Mg$_2$MnZn$_3$ (space group R$\bar{3}$m, no. 166) by DFT (r2SCAN) => formation energy -0.14 eV atom⁻¹
Li$_4$NiZnSi$_2$ (space group P$\bar{4}$m2, no. 115) by DFT (PBE) => formation energy -0.34 eV atom⁻¹
ZrCuSi (space group P4/nmm, no. 129) by DFT (r2SCAN) => formation energy -0.71 eV atom⁻¹
LiAlS$_2$ (lithium aluminum disulfide) (space group F$\bar{4}$3m, no. 216) by DFT (r2SCAN) => formation energy -1.29 eV atom⁻¹